ZnCu2Pd3 [#164] by DFT (r2SCAN) → plasma frequency 5.48 eV, rms Fermi velocity 8.78 ×10⁵ m/s, resistivity times mean free path 14.7 ×10⁻¹⁶ Ω m², lowest plasma frequency 5.42 eV, highest plasma frequency 5.62 eV, resistivity times mean free path along best axis 14.4 ×10⁻¹⁶ Ω m²
GaZn2Mg8 [#12] by DFT (r2SCAN) → plasma frequency 5.61 eV, rms Fermi velocity 8.79 ×10⁵ m/s, resistivity times mean free path 14.5 ×10⁻¹⁶ Ω m², lowest plasma frequency 5.54 eV, highest plasma frequency 5.71 eV, resistivity times mean free path along best axis 14.1 ×10⁻¹⁶ Ω m²
UCeK2S4 [#10] by r2SCAN+rVV10 → plasma frequency 0.17 eV, rms Fermi velocity 1.49 ×10⁵ m/s, lowest plasma frequency 0.11 eV, highest plasma frequency 0.22 eV, spin polarisation of current 100 %
Al3Hf2Sc [#74] by DFT (r2SCAN) → plasma frequency 4.11 eV, rms Fermi velocity 4.21 ×10⁵ m/s, resistivity times mean free path 13.3 ×10⁻¹⁶ Ω m², lowest plasma frequency 3.76 eV, highest plasma frequency 4.31 eV, resistivity times mean free path along best axis 11.7 ×10⁻¹⁶ Ω m²
Co4NiCuSe8 [#216] by DFT (r2SCAN) → plasma frequency 2.64 eV, rms Fermi velocity 2.93 ×10⁵ m/s, resistivity times mean free path 22.3 ×10⁻¹⁶ Ω m²
AgCu3Hf2 [#99] by DFT (r2SCAN) → plasma frequency 3.05 eV, rms Fermi velocity 3.93 ×10⁵ m/s, resistivity times mean free path 22.7 ×10⁻¹⁶ Ω m², lowest plasma frequency 2.45 eV, highest plasma frequency 3.31 eV, resistivity times mean free path along best axis 18.7 ×10⁻¹⁶ Ω m²
Al2MnGe [#63] by DFT (r2SCAN) → plasma frequency 2.44 eV, rms Fermi velocity 5.00 ×10⁵ m/s, resistivity times mean free path 42.4 ×10⁻¹⁶ Ω m², lowest plasma frequency 1.88 eV, highest plasma frequency 2.86 eV, resistivity times mean free path along best axis 30.6 ×10⁻¹⁶ Ω m²
Cu2LiK2Cl6 [#12] by r2SCAN+U+rVV10 → plasma frequency 1.09 eV, rms Fermi velocity 1.78 ×10⁵ m/s, resistivity times mean free path 74.3 ×10⁻¹⁶ Ω m², lowest plasma frequency 0.09 eV, highest plasma frequency 1.86 eV, resistivity times mean free path along best axis 25.7 ×10⁻¹⁶ Ω m²
UPa2Cs2Se6 [#12] by r2SCAN+rVV10 → plasma frequency 0.43 eV, rms Fermi velocity 1.09 ×10⁵ m/s, resistivity times mean free path 336 ×10⁻¹⁶ Ω m², lowest plasma frequency 0.32 eV, highest plasma frequency 0.53 eV, resistivity times mean free path along best axis 219 ×10⁻¹⁶ Ω m²
InY4Si [#11] by DFT (r2SCAN) → plasma frequency 1.57 eV, rms Fermi velocity 2.14 ×10⁵ m/s, resistivity times mean free path 47.5 ×10⁻¹⁶ Ω m², lowest plasma frequency 1.24 eV, highest plasma frequency 1.75 eV, resistivity times mean free path along best axis 40.0 ×10⁻¹⁶ Ω m²
Ga4RhNi2Ca [#166] by DFT (r2SCAN) → plasma frequency 4.40 eV, rms Fermi velocity 5.41 ×10⁵ m/s, resistivity times mean free path 14.7 ×10⁻¹⁶ Ω m², lowest plasma frequency 2.28 eV, highest plasma frequency 5.14 eV, resistivity times mean free path along best axis 11.2 ×10⁻¹⁶ Ω m²
InIr2Mg4Ge [#187] by DFT (r2SCAN) → plasma frequency 4.67 eV, rms Fermi velocity 5.02 ×10⁵ m/s, resistivity times mean free path 13.2 ×10⁻¹⁶ Ω m², lowest plasma frequency 3.03 eV, highest plasma frequency 5.30 eV, resistivity times mean free path along best axis 11.3 ×10⁻¹⁶ Ω m²